lanthanum vanadium oxide La₃V₂O₇ (space group I4/mmm, No. 139) by CHGNet 0.3.0 (machine-learned potential) (remark: not the ground state) -> unit cell volume 324.4 Å³, number of formula units Z 2, volume per atom 13.52 Å³